According to r²SCAN, FeRh2Ir (Cm) has a states at Fermi level with spin-orbit coupling of 0.85 per eV per atom and a cohesive energy with spin-orbit coupling of 5.48 eV/atom.